DFT results

alpha-zinc sulphate / DD-r²SCANH with spin-orbit coupling / DD-r²SCANH direct–fundamental gap difference E_g,dir − E_g 0.09 eV
Li3CuCl4 (space group P-43m) / DD-r²SCANH with spin-orbit coupling / DD-r²SCANH direct–fundamental gap difference E_g,dir − E_g 0.01 eV
Be(BF4)2 (beryllium tetrafluoroborate) (space group #5) / DD-r²SCANH / DD-r²SCANH direct–fundamental gap difference E_g,dir − E_g 0.02 eV
Hg2GeO4 (space group #70) / DD-r²SCANH with spin-orbit coupling / DD-r²SCANH direct–fundamental gap difference E_g,dir − E_g 0.10 eV